Zr2MgAl (space group Cmmm), on the lattice of Zr2ZnAl by r2SCAN -> e-ph coupling constant 0.451, electronic mean free path ℓ at 300 K 4.782 nm